1. V$_{6}$MnGa in Amm2: r2SCAN occupation n_3d per V atom 4.0, centroid of the occupied V 3d PDOS (E$_{F}$ = 0) -1.42 eV, occupation n_3d per Mn atom 5.8, centroid of the occupied Mn 3d PDOS (E$_{F}$ = 0) -1.99 eV, occupation n_4s per Ga atom 1.2, centroid of the occupied Ga 4s PDOS (E$_{F}$ = 0) -7.33 eV
2. BaAg$_{2}$Al in R-3m: r2SCAN occupation n_5p per Ba atom 6.0, centroid of the occupied Ba 5p PDOS (E$_{F}$ = 0) -14.15 eV, occupation n_4d per Ag atom 9.8, centroid of the occupied Ag 4d PDOS (E$_{F}$ = 0) -5.20 eV, occupation n_3p per Al atom 3.0, centroid of the occupied Al 3p PDOS (E$_{F}$ = 0) -2.07 eV
3. PdAuZn in Cm: r2SCAN occupation n_4d per Pd atom 9.5, centroid of the occupied Pd 4d PDOS (E$_{F}$ = 0) -2.87 eV, occupation n_5d per Au atom 9.8, centroid of the occupied Au 5d PDOS (E$_{F}$ = 0) -4.80 eV, occupation n_3d per Zn atom 10, centroid of the occupied Zn 3d PDOS (E$_{F}$ = 0) -7.50 eV
4. Cs$_{13}$Nb$_{2}$In$_{6}$As$_{10}$ in P-1: r2SCAN+rVV10 occupation n_4s per As atom 1.7, occupied As 4s band center relative to the valence band maximum -10.85 eV, occupation n_4p per As atom 4.0, occupied As 4p band center relative to the valence band maximum -2.66 eV
5. barium bismuth iridium oxide Ba2BiIr3O12 in C2/m: r2SCAN occupation n_5p per Ba atom 5.9, centroid of the occupied Ba 5p PDOS (E$_{F}$ = 0) -11.76 eV, occupation n_6s per Bi atom 1.6, centroid of the occupied Bi 6s PDOS (E$_{F}$ = 0) -9.08 eV, occupation n_6p per Bi atom 1.2, centroid of the occupied Bi 6p PDOS (E$_{F}$ = 0) -4.33 eV
6. C$_{20}$H$_{28}$N$_{4}$NiO$_{14}$ in P-1: r2SCAN+rVV10 occupation n_2p per N atom 3.8, occupied N 2p band center relative to the valence band maximum -6.30 eV, occupation n_1s per H atom 0.5, occupied H 1s band center relative to the valence band maximum -7.24 eV, occupation n_3d per Ni atom 8.2, occupied Ni 3d band center relative to the valence band maximum -1.04 eV
7. RbSn$_{2}$VF$_{8}$ in P-1: r2SCAN+U+rVV10 occupation n_3d per V atom 2.9, occupied V 3d band center relative to the valence band maximum -2.37 eV, occupation n_2p per F atom 5.6, occupied F 2p band center relative to the valence band maximum -4.79 eV
8. LaAu$_{3}$Bi in Cmcm: r2SCAN occupation n_6s per Bi atom 1.9, centroid of the occupied Bi 6s PDOS (E$_{F}$ = 0) -10.98 eV, occupation n_6p per Bi atom 3.3, centroid of the occupied Bi 6p PDOS (E$_{F}$ = 0) -3.26 eV
9. CsYAuTe$_{3}$ in Cmcm: r2SCAN+rVV10 occupation n_5p per Cs atom 6.0, centroid of the occupied Cs 5p PDOS (E$_{F}$ = 0) -8.45 eV, occupation n_4d per Y atom 2.0, occupation n_5d per Au atom 9.7, centroid of the occupied Au 5d PDOS (E$_{F}$ = 0) -3.94 eV, occupation n_5s per Te atom 1.8
10. ZrTi$_{2}$Ni$_{2}$Pd$_{2}$As$_{4}$ in Pm: r2SCAN occupation n_4d per Pd atom 9.2, centroid of the occupied Pd 4d PDOS (E$_{F}$ = 0) -3.80 eV, occupation n_4s per As atom 1.6, centroid of the occupied As 4s PDOS (E$_{F}$ = 0) -12.16 eV, occupation n_4p per As atom 3.8, centroid of the occupied As 4p PDOS (E$_{F}$ = 0) -4.27 eV
11. silver gold telluride Ag4AuTe5 in I4/m: r2SCAN+rVV10 occupation n_4d per Ag atom 9.8, centroid of the occupied Ag 4d PDOS (E$_{F}$ = 0) -4.55 eV, occupation n_5d per Au atom 9.6, centroid of the occupied Au 5d PDOS (E$_{F}$ = 0) -4.86 eV, occupation n_5s per Te atom 1.9, centroid of the occupied Te 5s PDOS (E$_{F}$ = 0) -11.48 eV
12. Na$_{2}$MnU$_{2}$(C$_{2}$O$_{4}$)$_{6}$·4H$_{2}$O in P-1: r2SCAN+U occupation n_3d per Mn atom 5.1, occupied Mn 3d band center relative to the valence band maximum -2.09 eV, occupation n_6d per U atom 1.4, occupied U 6d band center relative to the valence band maximum -5.89 eV, occupation n_5f per U atom 2.6, occupied U 5f band center relative to the valence band maximum -0.89 eV
13. La$_{2}$CuAu in P2$_{1}$/m: r2SCAN occupation n_5d per Au atom 9.5, centroid of the occupied Au 5d PDOS (E$_{F}$ = 0) -5.17 eV
14. Nb3VMo4 in Pmmm: r2SCAN occupation n_4d per Nb atom 4.2, centroid of the occupied Nb 4d PDOS (E$_{F}$ = 0) -2.17 eV, occupation n_3d per V atom 3.8, centroid of the occupied V 3d PDOS (E$_{F}$ = 0) -1.48 eV, occupation n_4d per Mo atom 5.3, centroid of the occupied Mo 4d PDOS (E$_{F}$ = 0) -2.05 eV
15. BaLaAuTeSe$_{2}$ in Cmcm: r2SCAN+rVV10 occupation n_5p per Ba atom 6.0, occupied Ba 5p band center relative to the valence band maximum -13.29 eV, occupation n_5d per La atom 1.9, occupation n_4f per La atom 0.2, occupied La 4f band center relative to the valence band maximum -1.33 eV, occupation n_5d per Au atom 9.7
16. La$_{3}$In$_{2}$Ge in P-3m1: r2SCAN occupation n_5d per La atom 2.2, centroid of the occupied La 5d PDOS (E$_{F}$ = 0) -2.09 eV, occupation n_4f per La atom 0.2, centroid of the occupied La 4f PDOS (E$_{F}$ = 0) -1.26 eV, occupation n_5s per In atom 1.2, centroid of the occupied In 5s PDOS (E$_{F}$ = 0) -5.64 eV
17. Zr$_{4}$NiRu$_{3}$ in Pmmm: r2SCAN occupation n_4d per Zr atom 3.0, centroid of the occupied Zr 4d PDOS (E$_{F}$ = 0) -2.80 eV, occupation n_3d per Ni atom 8.8, centroid of the occupied Ni 3d PDOS (E$_{F}$ = 0) -2.54 eV, occupation n_4d per Ru atom 7.4, centroid of the occupied Ru 4d PDOS (E$_{F}$ = 0) -2.79 eV
18. Rb2AcUTe4 in P2/m: r2SCAN+rVV10 occupation n_4p per Rb atom 6.0, occupied Rb 4p band center relative to the valence band maximum -12.14 eV, occupation n_6d per Ac atom 1.9, occupation n_5f per Ac atom 0.4, occupied Ac 5f band center relative to the valence band maximum -3.19 eV, occupation n_6d per U atom 1.9
19. C$_{28}$H$_{18}$Eu$_{2}$N$_{4}$O$_{16}$S$_{2}$ in P-1: r2SCAN+rVV10 occupation n_3p per S atom 1.4, centroid of the occupied S 3p PDOS (E$_{F}$ = 0) -6.91 eV
20. KLaSnSe$_{4}$ in P2$_{1}$: r2SCAN+rVV10 occupation n_3p per K atom 6.0, occupied K 3p band center relative to the valence band maximum -13.30 eV, occupation n_5d per La atom 1.7, occupation n_4f per La atom 0.2, occupied La 4f band center relative to the valence band maximum -1.07 eV, occupation n_5s per Sn atom 1.2
21. Tl in Im-3m: r2SCAN occupation n_6s per Tl atom 1.6, centroid of the occupied Tl 6s PDOS (E$_{F}$ = 0) -5.73 eV, occupation n_6p per Tl atom 1.5, centroid of the occupied Tl 6p PDOS (E$_{F}$ = 0) -3.19 eV
22. delta-YH$_{2}$ in Fm-3m: r2SCAN occupation n_4d per Y atom 2.1, centroid of the occupied Y 4d PDOS (E$_{F}$ = 0) -3.11 eV, occupation n_1s per H atom 1.2, centroid of the occupied H 1s PDOS (E$_{F}$ = 0) -5.06 eV
23. PdF$_{4}$ in Fdd2: r2SCAN occupation n_4d per Pd atom 7.6, occupied Pd 4d band center relative to the valence band maximum -3.75 eV, occupation n_2p per F atom 5.4, occupied F 2p band center relative to the valence band maximum -3.06 eV
24. Laves phase Mg$_{2}$Cu$_{3}$Si: r2SCAN occupation n_3d per Cu atom 9.8, centroid of the occupied Cu 3d PDOS (E$_{F}$ = 0) -3.67 eV, occupation n_3p per Si atom 3.9, centroid of the occupied Si 3p PDOS (E$_{F}$ = 0) -3.87 eV
25. Ba2CuAu3Sb4 in P-4m2: r2SCAN+rVV10 occupation n_5s per Sb atom 1.8, centroid of the occupied Sb 5s PDOS (E$_{F}$ = 0) -9.52 eV, occupation n_5p per Sb atom 3.9, centroid of the occupied Sb 5p PDOS (E$_{F}$ = 0) -3.24 eV
26. Sr$_{3}$NbAs$_{3}$O in Pnma: r2SCAN+rVV10 occupation n_2p per O atom 5.0, occupied O 2p band center relative to the valence band maximum -4.65 eV
27. Ca$_{8}$Mn$_{6}$Ti$_{2}$O$_{23}$ in Pmm2: r2SCAN+U occupation n_3d per Mn atom 4.8, centroid of the occupied Mn 3d PDOS (E$_{F}$ = 0) -4.84 eV, occupation n_3d per Ti atom 2.0, centroid of the occupied Ti 3d PDOS (E$_{F}$ = 0) -4.66 eV, occupation n_2p per O atom 5.1, centroid of the occupied O 2p PDOS (E$_{F}$ = 0) -3.64 eV
28. Pt$_{3}$Al in Pm-3m: r2SCAN occupation n_5d per Pt atom 8.9, centroid of the occupied Pt 5d PDOS (E$_{F}$ = 0) -3.62 eV, occupation n_3p per Al atom 2.1, centroid of the occupied Al 3p PDOS (E$_{F}$ = 0) -5.02 eV
29. Au$_{2}$PdSn in F-43m: r2SCAN occupation n_5d per Au atom 9.7, centroid of the occupied Au 5d PDOS (E$_{F}$ = 0) -4.66 eV, occupation n_4d per Pd atom 9.4, centroid of the occupied Pd 4d PDOS (E$_{F}$ = 0) -2.71 eV, occupation n_5s per Sn atom 1.6, centroid of the occupied Sn 5s PDOS (E$_{F}$ = 0) -7.44 eV
30. Rh2AuZn9 in P4/mmm: r2SCAN occupation n_4d per Rh atom 8.9, centroid of the occupied Rh 4d PDOS (E$_{F}$ = 0) -2.54 eV, occupation n_5d per Au atom 9.8, centroid of the occupied Au 5d PDOS (E$_{F}$ = 0) -5.46 eV, occupation n_3d per Zn atom 10, centroid of the occupied Zn 3d PDOS (E$_{F}$ = 0) -7.81 eV
31. BaBiF5 in C2/c: r2SCAN occupation n_2p per F atom 5.7, occupied F 2p band center relative to the valence band maximum -2.65 eV
32. TiCuZn$_{6}$ in Amm2: r2SCAN occupation n_3d per Ti atom 3.5, centroid of the occupied Ti 3d PDOS (E$_{F}$ = 0) -1.47 eV, occupation n_3d per Cu atom 9.8, centroid of the occupied Cu 3d PDOS (E$_{F}$ = 0) -3.16 eV, occupation n_3d per Zn atom 10, centroid of the occupied Zn 3d PDOS (E$_{F}$ = 0) -7.72 eV